GGA-PBE gives FeAs (P63/mmc) (remark: not the ground state) a unit cell volume of 56.54 Å³, a number of formula units Z of 2 and a volume per atom of 14.13 Å³.